Calculated properties

1. Sn4(C2O4)(PO4)2 (P21/c): DFT (r2SCAN) B/G ratio 1.09, speed of longitudinal sound waves 3.21 km/s, shear wave velocity 2.06 km/s, average acoustic velocity 2.27 km/s, θ_D 271 K, minimum phonon thermal conductivity 0.66 W m-1 K-1
2. Ca3ScPt4 (P4/mmm, tetragonal): DFT (r2SCAN) (remark: metallic, and in good metals electrons carry most of the heat) B/G ratio 2.91, speed of longitudinal sound waves 3.62 km/s, shear wave velocity 1.76 km/s, average acoustic velocity 1.98 km/s, θ_D 217 K, minimum phonon thermal conductivity 0.54 W m-1 K-1
3. NdTeF (P4/nmm, tetragonal): DFT (r2SCAN) B/G ratio 1.89, speed of longitudinal sound waves 4.24 km/s, shear wave velocity 2.36 km/s, average acoustic velocity 2.63 km/s, θ_D 277 K, minimum phonon thermal conductivity 0.63 W m-1 K-1
4. Mg2RhB6 (Pbam, orthorhombic): DFT (r2SCAN) (remark: metallic, and in good metals electrons carry most of the heat) B/G ratio 1.35, speed of longitudinal sound waves 9.46 km/s, shear wave velocity 5.77 km/s, average acoustic velocity 6.38 km/s, θ_D 902 K, minimum phonon thermal conductivity 2.6 W m-1 K-1
5. T2-MgAl2C2 (P-3m1, trigonal): DFT (r2SCAN) B/G ratio 1.43, speed of longitudinal sound waves 9.66 km/s, shear wave velocity 5.81 km/s, average acoustic velocity 6.43 km/s, θ_D 851 K, minimum phonon thermal conductivity 2.3 W m-1 K-1
6. Sc3Ga (P63/mmc, hexagonal): DFT (r2SCAN) (remark: metallic, and in good metals electrons carry most of the heat) B/G ratio 1.66, speed of longitudinal sound waves 5.62 km/s, shear wave velocity 3.24 km/s, average acoustic velocity 3.60 km/s, θ_D 388 K, minimum phonon thermal conductivity 0.88 W m-1 K-1
7. α-CrPO4: r2SCAN+U B/G ratio 1.56, speed of longitudinal sound waves 8.09 km/s, shear wave velocity 4.76 km/s, average acoustic velocity 5.27 km/s, θ_D 688 K, minimum phonon thermal conductivity 1.9 W m-1 K-1
8. C20H36Sn2 (P-1, triclinic): r2SCAN+rVV10 B/G ratio 1.81, speed of longitudinal sound waves 3.30 km/s, shear wave velocity 1.86 km/s, average acoustic velocity 2.07 km/s, θ_D 300 K, minimum phonon thermal conductivity 0.93 W m-1 K-1
9. K2CoWO2(PO4)2 (P41212, tetragonal): r2SCAN+U B/G ratio 1.80, speed of longitudinal sound waves 5.83 km/s, shear wave velocity 3.29 km/s, average acoustic velocity 3.66 km/s, θ_D 450 K, minimum phonon thermal conductivity 1.2 W m-1 K-1
10. La3AgIn2 (P4/mmm, tetragonal): DFT (r2SCAN) (remark: metallic, and in good metals electrons carry most of the heat) B/G ratio 2.32, speed of longitudinal sound waves 3.39 km/s, shear wave velocity 1.77 km/s, average acoustic velocity 1.98 km/s, θ_D 190 K, minimum phonon thermal conductivity 0.40 W m-1 K-1
11. ZnInGaTe2S2 (C2, monoclinic): r2SCAN+rVV10 B/G ratio 1.87, speed of longitudinal sound waves 3.73 km/s, shear wave velocity 2.09 km/s, average acoustic velocity 2.32 km/s, θ_D 230 K, minimum phonon thermal conductivity 0.49 W m-1 K-1
12. Ti2Co2Sn (R-3m, rhombohedral): DFT (r2SCAN) (remark: metallic, and in good metals electrons carry most of the heat) B/G ratio 1.81, speed of longitudinal sound waves 5.59 km/s, shear wave velocity 3.15 km/s, average acoustic velocity 3.51 km/s, θ_D 428 K, minimum phonon thermal conductivity 1.1 W m-1 K-1
13. Rb4Ag3Cl10 (I4/mmm): r2SCAN+rVV10 (remark: metallic, and in good metals electrons carry most of the heat) B/G ratio 2.84, speed of longitudinal sound waves 3.65 km/s, shear wave velocity 1.79 km/s, average acoustic velocity 2.01 km/s, θ_D 199 K, minimum phonon thermal conductivity 0.45 W m-1 K-1
14. TiV2Mn (Immm, orthorhombic): DFT (r2SCAN) (remark: metallic, and in good metals electrons carry most of the heat) B/G ratio 3.98, speed of longitudinal sound waves 6.28 km/s, shear wave velocity 2.73 km/s, average acoustic velocity 3.08 km/s, θ_D 388 K, minimum phonon thermal conductivity 1.2 W m-1 K-1
15. YMoB4 (Pbam, orthorhombic): DFT (r2SCAN) B/G ratio 1.11, speed of longitudinal sound waves 9.04 km/s, shear wave velocity 5.79 km/s, average acoustic velocity 6.36 km/s, θ_D 862 K, minimum phonon thermal conductivity 2.4 W m-1 K-1
16. Rb6TeO6 (R-3, rhombohedral): DFT (r2SCAN) B/G ratio 1.68, speed of longitudinal sound waves 3.10 km/s, shear wave velocity 1.79 km/s, average acoustic velocity 1.98 km/s, θ_D 215 K, minimum phonon thermal conductivity 0.49 W m-1 K-1
17. LaAuSnS (R-3m, rhombohedral): r2SCAN+rVV10 (remark: metallic, and in good metals electrons carry most of the heat) B/G ratio 4.75, speed of longitudinal sound waves 3.39 km/s, shear wave velocity 1.38 km/s, average acoustic velocity 1.56 km/s, θ_D 155 K, minimum phonon thermal conductivity 0.38 W m-1 K-1
18. Ca2FePdO6 (C2/m, monoclinic): r2SCAN+U B/G ratio 3.29, speed of longitudinal sound waves 6.65 km/s, shear wave velocity 3.10 km/s, average acoustic velocity 3.49 km/s, θ_D 463 K, minimum phonon thermal conductivity 1.4 W m-1 K-1
19. Zr3Co2Ru (P4/mmm): DFT (r2SCAN) (remark: metallic, and in good metals electrons carry most of the heat) B/G ratio 2.06, speed of longitudinal sound waves 5.55 km/s, shear wave velocity 3.01 km/s, average acoustic velocity 3.36 km/s, θ_D 390 K, minimum phonon thermal conductivity 0.98 W m-1 K-1
20. brownmillerite-type Sr2MnGaO5: r2SCAN+U B/G ratio 2.03, speed of longitudinal sound waves 6.30 km/s, shear wave velocity 3.44 km/s, average acoustic velocity 3.83 km/s, θ_D 481 K, minimum phonon thermal conductivity 1.3 W m-1 K-1
21. CaPd8 (I4/mmm): DFT (r2SCAN) (remark: metallic, and in good metals electrons carry most of the heat) B/G ratio 3.18, speed of longitudinal sound waves 4.45 km/s, shear wave velocity 2.10 km/s, average acoustic velocity 2.36 km/s, θ_D 280 K, minimum phonon thermal conductivity 0.76 W m-1 K-1
22. Sr4As2Te (Fd-3m, cubic): r2SCAN+rVV10 B/G ratio 5.03, speed of longitudinal sound waves 3.27 km/s, shear wave velocity 1.30 km/s, average acoustic velocity 1.47 km/s, θ_D 127 K, minimum phonon thermal conductivity 0.27 W m-1 K-1
23. Tm2Au (Pnma, orthorhombic): DFT (r2SCAN) (remark: metallic, and in good metals electrons carry most of the heat) B/G ratio 2.58, speed of longitudinal sound waves 3.09 km/s, shear wave velocity 1.56 km/s, average acoustic velocity 1.75 km/s, θ_D 179 K, minimum phonon thermal conductivity 0.41 W m-1 K-1
24. Ni5Ga2Si (I4/mmm, tetragonal): DFT (r2SCAN) (remark: metallic, and in good metals electrons carry most of the heat) B/G ratio 2.74, speed of longitudinal sound waves 5.91 km/s, shear wave velocity 2.93 km/s, average acoustic velocity 3.29 km/s, θ_D 437 K, minimum phonon thermal conductivity 1.3 W m-1 K-1